| compound | symmetry | lab value | functional | formation energy [eV per atom] |
|---|---|---|---|---|
| Ba2SrAu2 | P4/mbm | - | r2SCAN | -0.66 |
| zinc-blende ZnSe | F-43m | formation enthalpy -38 kcal/mol (298 K) | SCAN | -0.78 |